Calculated properties

orthorhombic W$_{4}$MnB$_{5}$ (Cmcm, No. 63) by r2SCAN (remark: the magnetic order is undecided) → total spin moment 2.35 μB/formula unit
tetragonal KScSe$_{4}$ (P4/nbm, No. 125) by r2SCAN+rVV10 → total spin moment 0.00 μB/formula unit
tetragonal Y$_{2}$NiBi$_{4}$ (P-4m2, No. 115) by r2SCAN+rVV10 → total spin moment 0.00 μB/formula unit
monoclinic RbAgGaAlS$_{4}$ (C2/c, No. 15) by r2SCANh → total spin moment 0.00 μB/formula unit
cubic CsCo$_{2}$F$_{6}$ (Fd-3m, No. 227) by r2SCAN → total spin moment 0.00 μB/formula unit
orthorhombic MoCrAs$_{2}$ (Pmc2$_{1}$, No. 26) by r2SCAN → total spin moment 2.05 μB/formula unit
monoclinic MgInZrN$_{3}$ (P2/c, No. 13) by r2SCAN → total spin moment 0.00 μB/formula unit
hexagonal BaFeO$_{3}$ by r2SCAN+U (remark: the magnetic order is undecided) → total spin moment 0.00 μB/formula unit
Zn3Al4O9 (C2/m) by HSE06 → total spin moment 0.00 μB/formula unit
cubic LaIrTe (P2$_{1}$3, No. 198) by PBE → total spin moment 0.00 μB/formula unit
tetragonal vanadia (I4/m, No. 87) by r2SCAN → total spin moment 0.00 μB/formula unit
orthorhombic PbBiO$_{2}$F (Pmn2$_{1}$, No. 31) by r2SCAN → total spin moment 0.00 μB/formula unit
hexagonal LaNiAsO$_{6}$ (P-6c2, No. 188) by r2SCAN → total spin moment 0.00 μB/formula unit
hexagonal NaLiO (P6$_{3}$/mmc, No. 194) by r2SCAN → total spin moment 0.00 μB/formula unit
CuAl2-type Zr$_{2}$Rh by r2SCAN → total spin moment 0.00 μB/formula unit
hexagonal potassium arsenide (P6$_{3}$/mmc, No. 194) by vdW-DF-cx → total spin moment 0.00 μB/formula unit
Ba3Al2Si2H4 (R-3m) by r2SCAN+rVV10 → total spin moment 0.00 μB/formula unit
hexagonal WMoC$_{2}$ (P-6m2, No. 187) by r2SCAN → total spin moment 0.00 μB/formula unit
TiGe2 (Cmcm) by r2SCAN → total spin moment 0.00 μB/formula unit
hexagonal YPt$_{2}$Al (P6$_{3}$/mmc, No. 194) by r2SCAN → total spin moment 0.00 μB/formula unit
orthorhombic SrAlHO$_{2}$ (Ima2, No. 46) by r2SCANh → total spin moment 0.00 μB/formula unit
LaPt3Ge2 (P6/mmm) by r2SCAN → total spin moment 0.00 μB/formula unit
LaZnSn (P63/mmc) by rev-vdW-DF2 → total spin moment 0.00 μB/formula unit
orthorhombic MnFe$_{3}$ (Pmmn, No. 59) by r2SCAN (remark: another spin order may be lower) → total spin moment 10.82 μB/formula unit